We ran DFT (r2SCAN) on monoclinic Zn<sub>3</sub>Pt<sub>2</sub>La (C2/m) and found that its energy above hull is 59 meV/atom, its cohesive energy is 4.03 eV/atom, its states at Fermi level is 0.40 per eV per atom, its unenhanced Sommerfeld coefficient is 5.70 mJ/(mol K²), its density is 10.64 g/cm³ and its formation energy with spin-orbit coupling is -0.726 eV/atom.
We ran DFT (r2SCAN) on tetragonal Na<sub>3</sub>BaO<sub>8</sub> (I4/mmm) and found that its energy above hull is 49 meV/atom, its cohesive energy is 3.45 eV/atom, its states at Fermi level is 0.48 per eV per atom, its unenhanced Sommerfeld coefficient is 13.7 mJ/(mol K²) and its density is 3.29 g/cm³.
When orthorhombic GaRu<sub>6</sub>Zr<sub>5</sub> (Immm) is calculated with DFT (r2SCAN), the energy above hull is 0.0 meV/atom, the cohesive energy is 6.45 eV/atom, the states at Fermi level is 0.21 per eV per atom, the unenhanced Sommerfeld coefficient is 5.9 mJ/(mol K²) and the density is 9.39 g/cm³.
We ran DFT (r2SCAN) on hexagonal Ti<sub>3</sub>Hf<sub>3</sub>GeSi<sub>2</sub> (P-62m) and found that its energy above hull is 23 meV/atom, its cohesive energy is 5.92 eV/atom, its states at Fermi level is 0.46 per eV per atom, its unenhanced Sommerfeld coefficient is 9.63 mJ/(mol K²), its density is 8.62 g/cm³ and its formation energy with spin-orbit coupling is -0.768 eV/atom.
We ran DFT (r2SCAN) on tetragonal Al<sub>5</sub>NiSc (P4/mmm) and found that its energy above hull is 11 meV/atom, its cohesive energy is 4.31 eV/atom, its states at Fermi level is 0.29 per eV per atom, its unenhanced Sommerfeld coefficient is 4.76 mJ/(mol K²) and its density is 3.52 g/cm³.
We ran DFT (r2SCAN) on cubic InZnMgCa (F-43m) and found that its energy above hull is 80 meV/atom, its cohesive energy is 2.21 eV/atom, its states at Fermi level is 0.26 per eV per atom, its unenhanced Sommerfeld coefficient is 2.48 mJ/(mol K²) and its density is 4.48 g/cm³.
When tetragonal PtPd<sub>2</sub>La (P4/mmm) is calculated with DFT (r2SCAN), the energy above hull is 33 meV/atom, the cohesive energy is 5.32 eV/atom, the states at Fermi level is 0.26 per eV per atom, the unenhanced Sommerfeld coefficient is 2.44 mJ/(mol K²), the density is 12.19 g/cm³ and the formation energy with spin-orbit coupling is -0.837 eV/atom.
We ran DFT (r2SCAN) on tetragonal GaZnIr<sub>2</sub> (P4/mmm) and found that its energy above hull is 13 meV/atom, its cohesive energy is 5.03 eV/atom, its states at Fermi level is 0.22 per eV per atom, its unenhanced Sommerfeld coefficient is 2.08 mJ/(mol K²), its density is 15.83 g/cm³ and its formation energy with spin-orbit coupling is -0.365 eV/atom.